| formula | space group | functional | unit cell volume (hexagonal axes) [Å³] | number of formula units Z |
|---|---|---|---|---|
| MgCdTe$_2$ (magnesium cadmium telluride) | No. 160 | SevenNet-l3i5 (machine-learned potential) | 426.0 | 3 |